Calculated properties

With r2SCAN+rVV10 with HSE06 band edges, we obtain for F on Se's site in SrTeSe2 in Pm (site 2c at 0.51 0.25 0.14, in the growth that favours it most) a formation energy at the VBM for charge state +1 of 1.12 eV and a formation energy at the VBM for charge state -1 of 2.32 eV.
Calculations on the Se (101̄0)/hexagonal CdSe (0001)A heterojunction with r2SCAN+rVV10 with HSE06 band edges yield a valence band lineup (Se measured from CdSe) of -0.06 eV and a conduction band lineup (Se measured from CdSe) of 0.06 eV.